- Sr8GaGe2 (C2/m, monoclinic): DFT (r2SCAN) absolute value of the nuclear quadrupole coupling constant of germanium 8.95 MHz, Ge NQR frequency ν_NQR (highest line) 1.45 MHz
- CaY2BiO6 (R3, rhombohedral): DFT (r2SCAN) absolute value of the nuclear quadrupole coupling constant of bismuth 29.1 MHz, Bi NQR frequency ν_NQR (highest line) 4.85 MHz
- LaNiRhGa2 (P4/nmm): DFT (r2SCAN) absolute value of the nuclear quadrupole coupling constant of nickel 12.9 MHz, Ni NQR frequency ν_NQR (highest line) 6.46 MHz, zz component of the Rh electric-field-gradient tensor in its principal axis system -4.71 ×10²¹ V/m², asymmetry parameter η of the Rh EFG tensor 0.00
- RbLiUBr5 (C2/c, monoclinic): r2SCAN+U absolute value of the nuclear quadrupole coupling constant of lithium 0.022 MHz, Li NQR frequency ν_NQR (highest line) 0.012 MHz
- HfTa2Ru3 (P4/mmm, tetragonal): DFT (r2SCAN) absolute value of the nuclear quadrupole coupling constant of tantalum 35.5 MHz, Ta NQR frequency ν_NQR (highest line) 7.61 MHz
- Ti5ZnAl2 (I4/mmm, tetragonal): DFT (r2SCAN) absolute value of the nuclear quadrupole coupling constant of aluminum 6.67 MHz, Al NQR frequency ν_NQR (highest line) 2.00 MHz
- ThTiPt4Al2 (R-3m, rhombohedral): DFT (r2SCAN) absolute value of the nuclear quadrupole coupling constant of titanium 12.7 MHz, Ti NQR frequency ν_NQR (highest line) 2.73 MHz, zz component of the Al electric-field-gradient tensor in its principal axis system 1.29 ×10²¹ V/m², asymmetry parameter η of the Al EFG tensor 0.00, absolute value of the nuclear quadrupole coupling constant of aluminum 4.58 MHz, Al NQR frequency ν_NQR (highest line) 1.37 MHz
- CaPtN (P42/mmc): DFT (r2SCAN) absolute value of the nuclear quadrupole coupling constant of nitrogen 0.524 MHz, N NQR frequency ν_NQR (highest line) 0.447 MHz
- MoPd2Au (R-3m, rhombohedral): DFT (r2SCAN) absolute value of the nuclear quadrupole coupling constant of palladium 94.5 MHz, Pd NQR frequency ν_NQR (highest line) 28.3 MHz
- Sr2TiRuO6 (I4/m, tetragonal): DFT (r2SCAN) absolute value of the nuclear quadrupole coupling constant of titanium 1.21 MHz, Ti NQR frequency ν_NQR (highest line) 0.259 MHz
- GeTaS2 (P63/mmc): DFT (r2SCAN) absolute value of the nuclear quadrupole coupling constant of tantalum 766 MHz, Ta NQR frequency ν_NQR (highest line) 164 MHz, zz component of the S electric-field-gradient tensor in its principal axis system 2.48 ×10²¹ V/m², asymmetry parameter η of the S EFG tensor 0.00, absolute value of the nuclear quadrupole coupling constant of sulfur 4.16 MHz, S NQR frequency ν_NQR (highest line) 2.08 MHz
- KThCu2P2 (P-3m1, trigonal): DFT (r2SCAN) absolute value of the nuclear quadrupole coupling constant of thorium 242 MHz, Th NQR frequency ν_NQR (highest line) 72.5 MHz, zz component of the Cu electric-field-gradient tensor in its principal axis system 7.87 ×10²¹ V/m², asymmetry parameter η of the Cu EFG tensor 0.00, absolute value of the nuclear quadrupole coupling constant of copper 41.9 MHz, Cu NQR frequency ν_NQR (highest line) 20.9 MHz
- TaPt6In (P4/mmm, tetragonal): DFT (r2SCAN) absolute value of the nuclear quadrupole coupling constant of indium 56.8 MHz, In NQR frequency ν_NQR (highest line) 9.47 MHz
- GaHf2Te4 (C2/m, monoclinic): r2SCAN+rVV10 absolute value of the nuclear quadrupole coupling constant of hafnium 778 MHz, Hf NQR frequency ν_NQR (highest line) 167 MHz
- Mn2ScInO6 (R3, rhombohedral): r2SCAN+U absolute value of the nuclear quadrupole coupling constant of indium 95.3 MHz, In NQR frequency ν_NQR (highest line) 15.9 MHz
- Ca3NiCu2Al6 (R-3m): DFT (r2SCAN) absolute value of the nuclear quadrupole coupling constant of copper 3.19 MHz, Cu NQR frequency ν_NQR (highest line) 1.60 MHz, zz component of the Al electric-field-gradient tensor in its principal axis system -1.07 ×10²¹ V/m², asymmetry parameter η of the Al EFG tensor 0.16, absolute value of the nuclear quadrupole coupling constant of aluminum 3.79 MHz, Al NQR frequency ν_NQR (highest line) 1.13 MHz
- C4H4N2NiO10V4 (Cmcm, orthorhombic): r2SCAN+rVV10 absolute value of the nuclear quadrupole coupling constant of vanadium 7.75 MHz, V NQR frequency ν_NQR (highest line) 1.64 MHz
- CoRh3Zn2 (P4/mmm, tetragonal): DFT (r2SCAN) absolute value of the nuclear quadrupole coupling constant of zinc 0.725 MHz, Zn NQR frequency ν_NQR (highest line) 0.217 MHz
- Ti3TaAl2 (P-3m1, trigonal): DFT (r2SCAN) absolute value of the nuclear quadrupole coupling constant of aluminum 2.58 MHz, Al NQR frequency ν_NQR (highest line) 0.773 MHz
- Ca3NiAl3Si2 (P-62m, hexagonal): DFT (r2SCAN) absolute value of the nuclear quadrupole coupling constant of nickel 12.9 MHz, Ni NQR frequency ν_NQR (highest line) 6.47 MHz, zz component of the Al electric-field-gradient tensor in its principal axis system -1.57 ×10²¹ V/m², asymmetry parameter η of the Al EFG tensor 0.23, absolute value of the nuclear quadrupole coupling constant of aluminum 5.57 MHz, Al NQR frequency ν_NQR (highest line) 1.65 MHz
- 6H-Ba3Cr2MoO9: r2SCAN+U absolute value of the nuclear quadrupole coupling constant of molybdenum 0.961 MHz, Mo NQR frequency ν_NQR (highest line) 0.288 MHz
- Mg2Pd2Sn (Immm, orthorhombic): DFT (r2SCAN) absolute value of the nuclear quadrupole coupling constant of palladium 126 MHz, Pd NQR frequency ν_NQR (highest line) 33.4 MHz, zz component of the Sn electric-field-gradient tensor in its principal axis system 22.6 ×10²¹ V/m², asymmetry parameter η of the Sn EFG tensor 0.75
- RbCoF4 (P-1, triclinic): r2SCAN+U absolute value of the nuclear quadrupole coupling constant of cobalt 196 MHz, Co NQR frequency ν_NQR (highest line) 41.8 MHz
- Ba2SrPt7B2 (R-3m, rhombohedral): DFT (r2SCAN) absolute value of the nuclear quadrupole coupling constant of strontium 83.5 MHz, Sr NQR frequency ν_NQR (highest line) 13.9 MHz, asymmetry parameter η of the B EFG tensor 0.00